{"compound": "CuMnCl3", "space_group": "C2/m", "system": "temperature: 300", "method": "r2SCAN+U+rVV10", "r2SCAN+U BTE 4ph share of heat-carrying phonon scattering at T = 300 K [%]": 19.3, "MFP above which phonons contribute half of κ_L at 300 K from the Boltzmann transport equation with r²SCAN+U [nm]": 28.7}